With GGA-PBEsol, we obtain for rock salt quicklime [Fm-3m] a unit cell volume of 108.9 Å³ and a number of atoms in the cell of 8.
With GGA-PBE, we obtain for As1 B1 P1 Tl1 [R3m] a cell volume V (hexagonal axes) of 253.8 Å³ and a number of formula units Z of 3.
Calculations on intermetallic Mn4Pt5 [I4/mmm] with GGA-PBEsol (remark: not the ground state) yield a cell volume V (18 atoms) of 258.4 Å³.
Calculations on intermetallic Ca3Mg2Ag [P4/mmm] with r²SCAN yield a unit-cell volume of 174.4 Å³ and a number of formula units Z of 1.
With rMS-RPBEl, we obtain for intermetallic Ir7Sn [Fm-3m] a volume of the conventional unit cell of 466.5 Å³ and a number of atoms in the cell of 32.
Calculations on Na6CuPd2O6 [Immm] with r²SCAN yield a volume of the unit cell (30 atoms) of 399.0 Å³.
Calculations on IrO2 [P42/mnm] with BLYP yield a unit-cell volume of 67.62 Å³ and a number of formula units Z of 2.
With GGA-PBE, we obtain for KGdO2 [R-3m] a unit-cell volume (hexagonal axes) of 204.2 Å³, a number of atoms in the cell of 12 and a volume per atom of 17.02 Å³.
Calculations on La2PtPd [Fm-3m] with PET-OMAD-S (machine-learned potential) yield a unit cell volume of 379.3 Å³ and a number of atoms in the cell of 16.
With PET-OMat-S (machine-learned potential), we obtain for bcc lanthanum a volume of the conventional unit cell of 77.05 Å³, a number of atoms in the cell of 2 and a volume per atom of 38.53 Å³.
Calculations on PbZnS2 [Pmn21] with GGA-PBEsol yield a conventional cell volume (Z = 2) of 191.1 Å³.
Calculations on CsHg2TlTe4 (cesium mercury thallium telluride) [I222] with PBEsol+D3(BJ) (remark: doubtful: it relaxed to a cell whose proportions differ from the given one's by over 8%) yield a unit-cell volume (Z = 2) of 558.7 Å³ and a volume per atom of 34.92 Å³.
With r²SCAN, we obtain for intermetallic Li11Sr2Ga6 [R-3m] a unit cell volume (hexagonal axes, Z = 3) of 1089 Å³ and a volume per atom of 19.10 Å³.
Calculations on intermetallic Y3PtNi2 [P4/mmm] with r2SCAN+rVV10 yield a unit-cell volume (Z = 1) of 117.6 Å³.
With HISS, we obtain for intermetallic Nb3Mo2Ru [P4/mmm] a volume of the conventional unit cell (6 atoms) of 96.74 Å³ and a volume per atom of 16.12 Å³.
Calculations on As1 Ga5 N4 [R3m] with r²SCAN yield a unit cell volume (hexagonal axes, 30 atoms) of 398.1 Å³.
Calculations on NiPtO4 (nickel platinum oxide) [I41md] with r2SCAN+U yield a volume of the unit cell of 244.1 Å³, a number of formula units Z of 4 and a volume per atom of 10.17 Å³.
Calculations on CaMgCuS3 (calcium magnesium copper sulfide) [P-62m] with PET-OMat-S (machine-learned potential) yield a unit cell volume of 251.8 Å³, a number of atoms in the cell of 12 and a volume per atom of 20.98 Å³.
Calculations on RbFeCl3 (rubidium iron chloride) [C2/c] with r2SCAN+U yield a cell volume (20 atoms) of 526.4 Å³.
Calculations on RuPd3Ir2Si3 (ruthenium palladium iridium silicide) [Ima2] with GGA-PBEsol yield a volume of the unit cell (Z = 4) of 499.3 Å³.
With rev-vdW-DF2, we obtain for Al1 B1 N2 [Amm2] a cell volume of 255.9 Å³ and a number of atoms in the cell of 24.
With r²SCAN, we obtain for As1 B4 Mo10 P1 [I422] a cell volume V (Z = 2) of 402.9 Å³ and a volume per atom of 12.59 Å³.
With r²SCAN, we obtain for intermetallic LaPd4Cu2 [I4/mmm] a volume of the conventional unit cell (Z = 2) of 231.7 Å³.
With MACE-MPA-0 (machine-learned potential), we obtain for CaPbY4O8 (calcium lead yttrium oxide) [F-43m] a cell volume V of 930.8 Å³ and a number of formula units Z of 4.
Calculations on Mg2AlSi2 [Immm] with GAM (remark: doubtful: it relaxed to a cell whose proportions differ from the given one's by over 8%) yield a unit cell volume (10 atoms) of 161.1 Å³.
With SevenNet-0 (machine-learned potential), we obtain for RhIrO4 (rhodium iridium oxide) [Cmmm] a unit cell volume of 130.6 Å³ and a number of atoms in the cell of 12.
Calculations on Pb7S2Se3Te2 [R3m] with r²SCAN yield a unit cell volume (hexagonal axes, Z = 3) of 1641 Å³ and a volume per atom of 39.07 Å³.
With r²SCAN, we obtain for TaMoSi2 (tantalum molybdenum silicide) [R-3m] a cell volume V (hexagonal axes) of 194.5 Å³ and a number of atoms in the cell of 12.
With r²SCAN, we obtain for lanthanum gallate (LaGaO3) [I4/mcm] a conventional cell volume (20 atoms) of 235.0 Å³.
With mBEEF, we obtain for ordered Zr0.5Ti0.5O2 [Pmn21] a unit cell volume of 155.2 Å³, a number of atoms in the cell of 12 and a volume per atom of 12.93 Å³.
With HSE, we obtain for L12 Ni3Ge [Pm-3m] a cell volume V of 43.95 Å³, a number of atoms in the cell of 4 and a volume per atom of 10.99 Å³.
Calculations on BaMgCdCl6 [P-31c] with r2SCAN+rVV10 yield a unit-cell volume of 503.1 Å³ and a number of atoms in the cell of 18.